DFT results

Calculations on La3Cu2Sn3 (space group Cmcm) with DFT (r2SCAN) (remark: the magnetic order is undecided) yield a total magnetic moment of 0.00 μB per formula unit.

Calculations on BaCa3Pb2O8 (space group No. 6) with DFT (r2SCAN) yield a net magnetic moment per formula unit of 0.00 μB.

Calculations on A-type cerium(III) oxide with vdW-DF3-opt2 yield a net magnetic moment of 2.0 μB per formula unit.

Calculations on MnFePtNi (space group No. 99) with DFT-PBEsol (remark: another spin order may be lower) yield a magnetic moment of 7.34 μB per formula unit.

With DFT (r2SCAN), we obtain for Gd2Mg3Tl3 (space group No. 65) a magnetic moment of 0.00 μB per formula unit.

With r²SCAN+U+rVV10, we obtain for K5V3Br12 (space group P-62m) a total spin moment of 8.0 μB per formula unit.

With DFT (r2SCAN), we obtain for Cr5CoGa3 (space group No. 129) a total spin moment of 0.00 μB per formula unit.

Calculations on Mn2Fe2Rh5Hg3 (space group No. 123) with DFT (r2SCAN) (remark: the magnetic order is undecided) yield a net moment of 0.00 μB per formula unit.

Calculations on Y5Pd14 (space group No. 2) with DFT (r2SCAN) yield a magnetic moment of 0.00 μB per formula unit.

Calculations on CaPu2F7 (space group No. 166) with DFT (r2SCAN) yield a magnetic moment of 11.0 μB per formula unit.

Calculations on Sr2Ca2FePtO8 (space group No. 38) with r²SCAN-L (remark: another spin order may be lower) yield a net magnetic moment of 4.00 μB/formula unit.

Calculations on CuHfO3 (space group No. 161) with DFT-PBEsol (remark: another spin order may be lower) yield a net moment of 0.97 μB/formula unit.